[DFT (r2SCAN)] Y3RuO7 [C2221]: mean onsite force constant of the yttrium atoms = 212 N/m, mean onsite force constant of the ruthenium atoms = 541 N/m, mean onsite force constant of the oxygen atoms = 189 N/m
[DFT (r2SCAN)] L12 Fe3Ga [Pm-3m]: mean onsite force constant of the iron atoms = 158 N/m, mean onsite force constant of the gallium atoms = 161 N/m
[r2SCAN+rVV10] IrS4 [P21/c]: mean onsite force constant of the iridium atoms = 279 N/m, mean onsite force constant of the sulfur atoms = 179 N/m
[r2SCAN+U] trigonal CoPtF₆ [No. 163]: mean onsite force constant of the cobalt atoms = 188 N/m, mean onsite force constant of the platinum atoms = 816 N/m, mean onsite force constant of the fluorine atoms = 162 N/m